Computed values

K3NaS4O10 (space group Pm) / BLYP (remark: doubtful: it includes the strain energy of another functional's geometry) / E_mix (ref. K2S2O5 and Na2S2O5, both P21/m): 7.682 meV/atom